{"compound": "Zr11Co4Al9", "space_group": "Cmmm", "method": "r2SCAN", "average Co spin magnetic moment within the atomic sphere [μ_B]": 0.97}